First-principles data

orthorhombic CsRb₂CdF₅ [Immm] by HSE06 hybrid DFT → computed band gap E_g 6.30 eV